Simulation summary

| formula | space group | method | result |
|---|---|---|---|
| Y<sub>3</sub>Zn<sub>3</sub>Al<sub>8</sub> | Immm | r²SCAN | states at the Fermi level per eV per atom of its element (Y 4d) 0.62; states at the Fermi level per eV per atom of its element (Zn 3d) 0.014; states at the Fermi level per eV per atom of its element (Al 3p) 0.18 |
| CaY2Pt | Cmcm | r²SCAN | plasma frequency 2.11 eV; rms Fermi velocity 2.35 ×10⁵ m/s; resistivity times mean free path 27.6 ×10⁻¹⁶ Ω m²; lowest plasma frequency 1.82 eV; highest plasma frequency 2.54 eV; resistivity times mean free path along best axis 19.6 ×10⁻¹⁶ Ω m² |
| ordered Al<sub>0.8</sub>Ga<sub>0.2</sub>P<sub>0.2</sub>As<sub>0.8</sub> | R3m | r²SCAN | lowest optical phonon at the zone centre (negative if imaginary) 51.77 cm⁻¹ |
| Eu<sub>5</sub>Cr<sub>2</sub>O<sub>12</sub> | C2/m | r²SCAN | electrons per atom (filled shells, Eu 5d) 1.1; band centre from the Fermi level (filled shells, Eu 5d) -3.24 eV; electrons per atom (filled shells, Eu 4f) 6.2; band centre from the Fermi level (filled shells, Eu 4f) -1.10 eV; electrons per atom (filled shells, Cr 3d) 3.9; band centre from the Fermi level (filled shells, Cr 3d) -3.73 eV |